Formula; Space group; System; experiment; Theory; Remark; Result
B2 rubidium hydride; -; -; "RbH (Fm-3m): cohesive energy = 82.8 kcal/mol (298 K); RbH (cubic, Fm-3m): density = 2.6 g/cm³ (298 K)"; DFT-r2SCAN; -; "crystallographic density Dx 3.16 g cm⁻³; decomposition energy ΔEd (compound minus competing phases) 36 meV/atom; E_coh 1.76 eV per atom"
Ca5MgO18Ti6; No. 26; -; -; DFT-r2SCAN; -; mean atomic volume 11.0 Å3/atom
BBeLi; No. 11; -; -; DFT-r2SCAN; -; "crystallographic density Dx 1.40 g cm⁻³; E_coh 3.99 eV per atom; DOS at the Fermi level 0.10 per eV per atom"
AsBr6Cs2Na; No. 225; -; -; r²SCAN+rVV10; -; mean atomic volume 33.1 Å3/atom
smithsonite (zinc(II) carbonate); -; uniaxially strained by -3.6% along [0001]; -; HSE06@PBE; -; calculated minimum direct energy gap 6.942 eV
KO3Br; R3m; +3.6% biaxial strain in the (0001) plane; -; DFT-HSE06; doubtful: the step to a band edge, which was taken from another method's bands, may not hold here; calculated energy band gap 5.32 eV
PaSi3; No. 221; compare: mixture; -; LDA against the same mixture; -; E(compound) − E(competing-phase mixture) in DFT-LDA -68 meV/atom
B4RhTi3; No. 47; -; -; DFT-r2SCAN; -; magnetic moment 0.00 Bohr magnetons per atom
OsSbTa; No. 216; -; -; DFT-r2SCAN; -; calculated Eg (direct) 2.02 eV
zinc selenogallate; No. 111; -; -; r²SCAN+rVV10; -; formation energy from the elements -0.75 eV per atom
L1₀-ordered AgAu; -; -; -; PBEsol with the coupling to phonons; -; Sommerfeld coefficient 1.47 mJ/(mol K²)
bismuth zinc titanate; No. 8; -; -; PBE-1/2; -; Eg^dir − Eg (PBE-1/2) 0.41 eV
vacancy-ordered double perovskite Cs2SnCl6; Fm-3m; -; -; DFT-PBEsol; -; softest optical mode frequency at q = 0 (negative if unstable) 46.30 cm-1
GaMgNi; No. 63; -; -; DFT-r2SCAN; -; mean atomic volume 14.4 Å3/atom
nickel monoboride; No. 63; -; -; AM05; -; "density of electronic states g(E) within roughly 0.2 eV on either side of the Fermi level 0.283 states/eV per atom; Fermi-surface average of vF 4.639 10⁵ m/s"
As5CuHgSi3; No. 1; -; -; r²SCAN, averaged at 300 K; -; average hole effective mass 0.28 m₀
RbFeTe2; Cccm; -; -; r²SCAN+rVV10; -; mean atomic volume 33.6 Å3/atom
As2Ni4Y; No. 136; -; -; PBEsol+DMFT at 600 K with a fixed double counting; -; proportion of states on the magnetic ions at the poorer edge of the DMFT band gap, defined as 0 if the gap is absent or set by a broad band 0.0 %
Br3InSn; No. 63; -; -; r²SCAN+rVV10; -; mean atomic volume 32.7 Å3/atom
AlSi2Te6Tl; No. 149; -; -; HSEsol; -; "calculated Eg (direct) 0.40 eV; crystallographic density Dx 5.80 g cm⁻³; decomposition energy ΔEd (compound minus competing phases) 56 meV/atom"
C2TaTi; No. 129; superlattice with 2/2 periodicity; -; DFT-PBEsol; -; "basal-plane resistivity due to electron-phonon scattering at 300 K 13.15 micro-ohm cm; ρc (phonon-limited, 300 K) 29.18 micro-ohm cm; λ 0.400; mean free path of electrons at 300 K 8.069 nm"
Cu8Mn5Sb; No. 65; -; -; r²SCAN+rVV10; -; "maximum atomic magnetic moment μ_max 3.99 μB; volume magnetization μ0M 0.74 T; absolute spin polarisation at the Fermi level 9 %; magnetic energy difference ΔE = E_other − EFM (lowest-energy other order) -82 meV per magnetic atom"
NSc3Tl; No. 221; -; -; DFT-PBE; without LO-TO splitting; highest-frequency Γ mode without LO–TO splitting 457 cm-1
Fe3NaPd4; No. 47; -; -; DFT-r2SCAN; -; "maximum atomic magnetic moment μ_max 3.39 μB; volume magnetization μ0M 1.10 T; absolute spin polarisation at the Fermi level 67 %"